monoclinic Mg2PtAuGa in C2/c, No. 15; DFT (PBEsol) (remark: doubtful); formation energy referenced to the Immm phases of Mg2Pt2Ga and Mg2Au2Ga: -8.513 meV/atom